[PET-OMAD-S (machine-learned potential)] LuScAlN3 [Imm2]: unit cell volume = 129.8 Å³, number of atoms in the cell = 12
[PBEsol] NiCoPt6 [P4mm, no. 99] (remark: not the ground state): volume of the conventional unit cell = 112.0 Å³, number of atoms in the cell = 8, volume per atom = 14.00 Å³
[MACE-MPA-0 (machine-learned potential)] BaCaLuAsO6 [P42/mmc, no. 131]: unit cell volume = 262.2 Å³, number of atoms in the cell = 20, volume per atom = 13.11 Å³
[r²SCAN] GaTi4N3 [P63/mmc, no. 194]: conventional cell volume = 178.6 Å³, number of formula units Z = 2
[SevenNet-l3i5 (machine-learned potential)] SrPbZnReO6 [I-4, no. 82]: cell volume = 260.3 Å³, number of atoms in the cell = 20
[PET-OMat-S (machine-learned potential)] CoGe2 [C2/m, no. 12]: volume of the conventional unit cell = 177.0 Å³, number of formula units Z = 4, volume per atom = 14.75 Å³
[PET-MAD-S 1.6+D3(BJ) (machine-learned potential)] anatase TiO2: cell volume V (Z = 4) = 134.9 Å³, volume per atom = 11.24 Å³
[PBEsol] wurtzite GaP: unit cell volume (Z = 2) = 82.46 Å³
[r²SCAN] CdAl4SbAs2PSe [Pm]: unit cell volume = 491.1 Å³, number of atoms in the cell = 20, volume per atom = 24.55 Å³
[r²SCAN] Ce2O2(CN2) [P-3m1]: cell volume = 112.2 Å³, number of atoms in the cell = 7
[r2SCAN+D3(BJ)] NdTe3 [Cmcm, no. 63]: unit-cell volume (Z = 4) = 496.2 Å³
[r2SCAN+U] LiFe5O8 [P63mc]: conventional cell volume (Z = 2) = 288.4 Å³